Calculated properties

Ca5Ga2Sb6 in Pbam, No. 55 | r2SCAN + SOC (remark: The undoped crystal's own electrons and holes change the coefficient by 10 μV/K or more up to 10¹⁹ per cm³ at 300 K, up to 10²⁰ at 600 K and up to 10²⁰ at 900 K, and the second set's often at heavier doping and lower temperature too. Those values, of which some even have their sign reversed, hang on the gap, and on giving electrons and holes the same relaxation time. r2SCAN usually makes a gap too narrow. HSE06 gives these bands a gap of 0.30 eV) | S (undoped, τ ∝ 1/DOS, 300 K) -70 μV/K | S (undoped, τ ∝ 1/DOS, 600 K) -54 μV/K | S (undoped, τ ∝ 1/DOS, 900 K) -33 μV/K
BiSnBS4 in P21, No. 4 | HSE06 + SOC | S (undoped, τ ∝ 1/DOS, 900 K) 741 μV/K
Ca2SnTe3 in Immm, No. 71 | HSE06 + SOC | S (undoped, τ ∝ 1/DOS, 900 K) -563 μV/K
magnesium plumbide (Mg2Pb) in Fm-3m, No. 225 | r2SCAN + SOC (remark: The undoped crystal's own electrons and holes change the coefficient by 10 μV/K or more up to 10²⁰ per cm³ at 300 K, up to 10²⁰ at 600 K and up to 10²⁰ at 900 K, and the second set's often at heavier doping and lower temperature too. Those values, of which some even have their sign reversed, hang on the overlap, and on giving electrons and holes the same relaxation time. r2SCAN can close a real gap. HSE06 gives these bands no gap) | S (undoped, τ ∝ 1/DOS, 300 K) 34 μV/K | S (undoped, τ ∝ 1/DOS, 600 K) 31 μV/K | S (undoped, τ ∝ 1/DOS, 900 K) 21 μV/K
Cu2BeSiS4 in I-42m | r2SCAN + SOC | S (undoped, τ ∝ 1/DOS, 900 K) -480 μV/K